Computed values

CoNiO$_{2}$ in #166 was studied in HISS, where its lowest optical phonon at the zone centre (negative if imaginary) equals 207.3 cm⁻¹.
Cl$_{4}$F$_{2}$K$_{2}$Pa in #12 was studied in hybrid DFT (HSE06), where its calculated least direct gap equals 3.34 eV.